Simulation summary

Calculations on HfSnS2Te2 (P3m1) with vdW-DF yield a near-Fermi-level density of states (DOS, window half-width ≈ 0.2 eV) of 0.466 states/eV per atom.
Calculations on MgZrCo (Cmcm, no. 63) (at 9 GPa) with r2SCAN+rVV10 yield a near-Fermi-level density of states (DOS, window half-width ≈ 0.2 eV) of 0.642 states/eV per atom.